Computed values

Crystal; Symmetry; System; Theory; Remark; Result
K₂Cu₂GeS₄; P2/c; electron carriers; r2SCAN + SOC; -; "thermoelectric power (TEP) at room temperature with doping of 1e+18 per cubic centimetre -392 uV/K; thermoelectric power (TEP) at room temperature with doping of 1e+19 per cubic centimetre -204 uV/K; thermoelectric power (TEP) at room temperature with doping of 1e+20 per cubic centimetre -73 uV/K; thermoelectric power (TEP) at room temperature with doping of 1e+21 per cubic centimetre -59 uV/K"
KB3H8; P21/m; electrons; HSE06 + SOC; -; "thermoelectric power (TEP) at room temperature with doping of 1e+18 per cubic centimetre -636 uV/K; thermoelectric power (TEP) at room temperature with doping of 1e+19 per cubic centimetre -438 uV/K; thermoelectric power (TEP) at room temperature with doping of 1e+20 per cubic centimetre -246 uV/K; thermoelectric power (TEP) at room temperature with doping of 1e+21 per cubic centimetre -93 uV/K"
Ga₂GeSe; I4̄2d; electron carriers; r2SCAN + SOC; -; "thermoelectric power (TEP) at room temperature with doping of 1e+18 per cubic centimetre -143 uV/K; thermoelectric power (TEP) at room temperature with doping of 1e+19 per cubic centimetre -44 uV/K; thermoelectric power (TEP) at room temperature with doping of 1e+20 per cubic centimetre -73 uV/K"
NaInSi₂O₆; C2/c; holes; HSE06 + SOC; -; "thermoelectric power (TEP) at room temperature with doping of 1e+18 per cubic centimetre 684 uV/K; thermoelectric power (TEP) at room temperature with doping of 1e+19 per cubic centimetre 486 uV/K; thermoelectric power (TEP) at room temperature with doping of 1e+20 per cubic centimetre 291 uV/K; thermoelectric power (TEP) at room temperature with doping of 1e+21 per cubic centimetre 111 uV/K"
GeSiSe₃; C2/m; electron carriers; r2SCAN + SOC; The undoped crystal's own electrons and holes change the coefficient by 10 μV/K or more up to 10¹⁸ per cm³ at 900 K, and the second set's often at heavier doping and lower temperature too. Those values hang on the gap, and on giving electrons and holes the same relaxation time. r2SCAN usually makes a gap too narrow. HSE06 gives these bands a gap of 1.55 eV; "thermoelectric power (TEP) at room temperature with doping of 1e+18 per cubic centimetre -430 uV/K; thermoelectric power (TEP) at room temperature with doping of 1e+19 per cubic centimetre -236 uV/K; thermoelectric power (TEP) at room temperature with doping of 1e+20 per cubic centimetre -78 uV/K; thermoelectric power (TEP) at room temperature with doping of 1e+21 per cubic centimetre -37 uV/K"
InAsSe₃; C2/m; electron carriers; r2SCAN + SOC; The undoped crystal's own electrons and holes change the coefficient by 10 μV/K or more up to 10¹⁹ per cm³ at 600 K and up to 10¹⁹ at 900 K, and the second set's often at heavier doping and lower temperature too. Those values hang on the gap, and on giving electrons and holes the same relaxation time. r2SCAN usually makes a gap too narrow. HSE06 gives these bands a gap of 0.87 eV; "thermoelectric power (TEP) at room temperature with doping of 1e+18 per cubic centimetre -428 uV/K; thermoelectric power (TEP) at room temperature with doping of 1e+19 per cubic centimetre -235 uV/K; thermoelectric power (TEP) at room temperature with doping of 1e+20 per cubic centimetre -82 uV/K"
Y₂Hf₂O₅Se₂; I4/mmm; holes; r2SCAN + SOC; -; "thermoelectric power (TEP) at room temperature with doping of 1e+18 per cubic centimetre 470 uV/K; thermoelectric power (TEP) at room temperature with doping of 1e+19 per cubic centimetre 272 uV/K; thermoelectric power (TEP) at room temperature with doping of 1e+20 per cubic centimetre 85 uV/K; thermoelectric power (TEP) at room temperature with doping of 1e+21 per cubic centimetre 20 uV/K"
silver hexafluorotantalate; R3̄; electron carriers; HSE06 + SOC; The electrons are so heavy that they may hop rather than move in bands, which the calculation assumes; "thermoelectric power (TEP) at room temperature with doping of 1e+18 per cubic centimetre -758 uV/K; thermoelectric power (TEP) at room temperature with doping of 1e+19 per cubic centimetre -560 uV/K; thermoelectric power (TEP) at room temperature with doping of 1e+20 per cubic centimetre -362 uV/K; thermoelectric power (TEP) at room temperature with doping of 1e+21 per cubic centimetre -172 uV/K"
CdCON₂H₄Cl₂; P1̄; holes; r2SCAN + SOC; The holes are so heavy that they may hop rather than move in bands, which the calculation assumes; "thermoelectric power (TEP) at room temperature with doping of 1e+18 per cubic centimetre 777 uV/K; thermoelectric power (TEP) at room temperature with doping of 1e+19 per cubic centimetre 579 uV/K; thermoelectric power (TEP) at room temperature with doping of 1e+20 per cubic centimetre 380 uV/K; thermoelectric power (TEP) at room temperature with doping of 1e+21 per cubic centimetre 181 uV/K"
MgGe₂O₅; C2/c; electron carriers; HSE06 + SOC; -; "thermoelectric power (TEP) at room temperature with doping of 1e+18 per cubic centimetre -349 uV/K; thermoelectric power (TEP) at room temperature with doping of 1e+19 per cubic centimetre -164 uV/K; thermoelectric power (TEP) at room temperature with doping of 1e+20 per cubic centimetre -46 uV/K"
IrGeP; Pmn2₁; electron carriers; r2SCAN + SOC; The undoped crystal's own electrons and holes change the coefficient by 10 μV/K or more up to 10¹⁸ per cm³ at 300 K, up to 10²⁰ at 600 K and up to 10²⁰ at 900 K, and the second set's often at heavier doping and lower temperature too. Those values, of which some even have their sign reversed, hang on the gap, and on giving electrons and holes the same relaxation time. r2SCAN usually makes a gap too narrow. HSE06 gives these bands a gap of 0.45 eV; "thermoelectric power (TEP) at room temperature with doping of 1e+18 per cubic centimetre -143 uV/K; thermoelectric power (TEP) at room temperature with doping of 1e+19 per cubic centimetre -314 uV/K; thermoelectric power (TEP) at room temperature with doping of 1e+20 per cubic centimetre -154 uV/K; thermoelectric power (TEP) at room temperature with doping of 1e+21 per cubic centimetre -41 uV/K"
calcium nitride chloride; R3̄m; holes; HSE06 + SOC; The holes are so heavy that they may hop rather than move in bands, which the calculation assumes; "thermoelectric power (TEP) at room temperature with doping of 1e+18 per cubic centimetre 864 uV/K; thermoelectric power (TEP) at room temperature with doping of 1e+19 per cubic centimetre 666 uV/K; thermoelectric power (TEP) at room temperature with doping of 1e+20 per cubic centimetre 468 uV/K; thermoelectric power (TEP) at room temperature with doping of 1e+21 per cubic centimetre 268 uV/K"
Ag₂ZnSiO₄; I4̄; electron carriers; r2SCAN + SOC; The undoped crystal's own electrons and holes change the coefficient by 10 μV/K or more up to 10¹⁸ per cm³ at 900 K, and the second set's often at heavier doping and lower temperature too. Those values hang on the gap, and on giving electrons and holes the same relaxation time. r2SCAN usually makes a gap too narrow. HSE06 gives these bands a gap of 2.06 eV; "thermoelectric power (TEP) at room temperature with doping of 1e+18 per cubic centimetre -352 uV/K; thermoelectric power (TEP) at room temperature with doping of 1e+19 per cubic centimetre -167 uV/K; thermoelectric power (TEP) at room temperature with doping of 1e+20 per cubic centimetre -48 uV/K"
Ca₂AgTaO₆; P2₁/m; electron carriers; r2SCAN + SOC; The undoped crystal's own electrons and holes change the coefficient by 10 μV/K or more up to 10¹⁸ per cm³ at 600 K and up to 10¹⁹ at 900 K, and the second set's often at heavier doping and lower temperature too. Those values hang on the gap, and on giving electrons and holes the same relaxation time. r2SCAN usually makes a gap too narrow. HSE06 gives these bands a gap of 1.67 eV; "thermoelectric power (TEP) at room temperature with doping of 1e+18 per cubic centimetre -576 uV/K; thermoelectric power (TEP) at room temperature with doping of 1e+19 per cubic centimetre -379 uV/K; thermoelectric power (TEP) at room temperature with doping of 1e+20 per cubic centimetre -193 uV/K; thermoelectric power (TEP) at room temperature with doping of 1e+21 per cubic centimetre -71 uV/K"
C₆H₆AgBF₄N₄; Pc; holes; HSE06 + SOC; -; "thermoelectric power (TEP) at room temperature with doping of 1e+18 per cubic centimetre 616 uV/K; thermoelectric power (TEP) at room temperature with doping of 1e+19 per cubic centimetre 418 uV/K; thermoelectric power (TEP) at room temperature with doping of 1e+20 per cubic centimetre 220 uV/K; thermoelectric power (TEP) at room temperature with doping of 1e+21 per cubic centimetre 46 uV/K"
MgAlON; Pca2₁; holes; r2SCAN + SOC; -; "thermoelectric power (TEP) at room temperature with doping of 1e+18 per cubic centimetre 634 uV/K; thermoelectric power (TEP) at room temperature with doping of 1e+19 per cubic centimetre 436 uV/K; thermoelectric power (TEP) at room temperature with doping of 1e+20 per cubic centimetre 238 uV/K; thermoelectric power (TEP) at room temperature with doping of 1e+21 per cubic centimetre 59 uV/K"